First-principles data

Task: estimate the DFT (LDA) result for Cs$_{3}$RbF$_{4}$ in No. 221.
Answer: CBM effective mass 0.40 m_0

Q: What does DFT (r2SCAN) give for CaCdC in No. 216?
A: The crystal density is 5.17 g/cc, the cohesive energy (E$_{coh}$) is 3.25 eV atom⁻¹ and the DOS at E$_{F}$ is 0.003 per eV per atom.

Task: estimate the SCAN result for wurtzite boron phosphide.
Answer: reciprocal of the direction-averaged inverse hole effective mass 0.352 m_0

Task: estimate the HSE06+D3 result for Bi2ZnTiO6 in Amm2.
Answer: calculated E$_{g}$^dir 2.64 eV, crystal density 7.12 g/cc and E$_{hull}$ (compound itself excluded from the hull) 137 meV per atom

Q: What does r²SCAN+U give for Na2NiFe2O5 in R3m?
A: The crystal density is 4.72 g/cc and the E$_{hull}$ (compound itself excluded from the hull) is 42 meV per atom.

Q: What does r²SCAN+rVV10 give for MgS2O7 in P-1?
A: The lowest optical phonon frequency at Γ is 67 cm-1 and the max. Gamma-point phonon frequency (incl. LO/TO splitting) is 1384 cm-1.

Task: estimate the DFT (LDA) result for fluorite calcium fluoride.
Answer: reciprocal of the direction-averaged inverse hole effective mass 1.805 m_0

Task: estimate the HSE06+D3 result for N$_{3}$S$_{3}$Cl$_{3}$ in No. 160.
Answer: calculated E$_{g}$^dir 4.29 eV, crystal density 2.08 g/cc and E$_{hull}$ (compound itself excluded from the hull) 425 meV per atom
Measurements on N3S3Cl3 (phase not stated) find a density of 2.09 g/cm³.

Task: estimate the HSEsol result for Tl$_{2}$ZrBr$_{6}$ in No. 225.
Answer: calculated E$_{g}$^dir 3.57 eV, calculated band gap with SOC 3.43 eV, crystal density 5.73 g/cc and E$_{hull}$ (compound itself excluded from the hull) 21 meV per atom

Q: What does r²SCAN+rVV10 give for Zr2As2S in P-3m1?
A: The calculated lowest direct bandgap is 0.984 eV.

Q: What does DFT-PBEsol give for CaBe$_{2}$P$_{2}$ in No. 164?
A: The wavenumber of the lowest-lying optical phonon at the Brillouin zone centre (negative if imaginary) is 139.7 cm-1, the orientation-averaged phonon thermal conductivity at 300 K is 24.17 W/m-K, the lattice contribution to the thermal conductivity normal to the c axis at 300 K is 27.89 W/m-K, the c-axis lattice thermal conductivity at 300 K is 16.73 W/m-K and the average lattice thermal conductivity of the isotopically pure crystal at 300 K is 24.87 W/m-K.

Q: What does DFT (r2SCAN) give for Tl$_{4}$BS$_{3}$Br in No. 160?
A: The crystal density is 6.35 g/cc and the cohesive energy (E$_{coh}$) is 3.32 eV atom⁻¹.

Task: estimate the hybrid DFT (HSE06) result for BiGaO3 in R3c.
Answer: ε$_{s}$ 32.6

Task: estimate the RPBE result for a free-standing 2D crystal of GeSe (germanium selenide) (both in-plane lattice constants changed by +3%).
Answer: calculated lowest direct bandgap 1.167 eV

Task: estimate the DFT (LDA) result for a free-standing 2D crystal of MgBrI in No. 156 (3 layers thick).
Answer: energy of cleavage 0.12 J m-2

Task: estimate the rev-vdW-DF2 result for a sheet of AgNO2 in Imm2 (1 layer).
Answer: energy of cleavage 0.44 J m-2

Q: What does VASP (HSE06 on PBE+U geometries) give for the Be–O pair defect (host: Ga$_{17}$In$_{19}$N$_{36}$, thickness: 6 nm)?
A: The E$_{t}$ − E$_{v}$ is 0.1730 eV.

Q: What does anisotropic Eliashberg theory in PBEsol give for LaOs$_{2}$Al$_{2}$B in No. 123?
A: The superconducting critical temperature T$_{c}$ (anisotropic Migdal–Eliashberg) is 0.0 K.

Task: estimate the optB88-vdW result for Sc$_{2}$GaN$_{3}$ in No. 164 (lattice parameters set to Sc$_{2}$InN$_{3}$ values).
Answer: calculated VBM–CBM gap 0.92 eV

Q: What does DFT (r2SCAN) give for PrCo2Ga7 in I4/mmm?
A: The crystal density is 7.24 g/cc, the E$_{hull}$ (compound itself excluded from the hull) is 110 meV per atom and the DOS at E$_{F}$ is 0.59 per eV per atom.

Q: What does DFT (r2SCAN) give for Mn$_{2}$TeO$_{6}$ in No. 163?
A: The ΔH$_{f}$ is -1.64 eV atom⁻¹.

Q: What does DFT (r2SCAN) give for Cu3Si5P8 in Pmm2?
A: The ΔH$_{f}$ is -0.25 eV atom⁻¹.

Task: estimate the DFT (r2SCAN) result for the (110) face of antifluorite magnesium silicide (thickness t = 11.2 Å).
Answer: surface energy per unit area 0.93 J m-2

Q: What does PET-OMat-S (machine-learned potential) give for W$_{2}$VN$_{3}$ in No. 187?
A: The G$_{VRH}$ is 173.2 GPa, the VRH Young's modulus is 443.8 GPa, the elastic tensor component C$_{11}$ is 595.3 GPa, the elastic tensor component C$_{12}$ is 186.2 GPa, the elastic tensor component C$_{13}$ is 203.6 GPa and the elastic tensor component C$_{33}$ is 666.0 GPa.